Computed values

Formula  Space group  Functional  Calculated least direct gap with spin-orbit coupling [eV]
Ge1 O3 Rb1 Tl1  P-1, triclinic  r²SCAN  3.43
Cl6 H1 Pa1  P-1, triclinic  r2SCAN+rVV10  2.62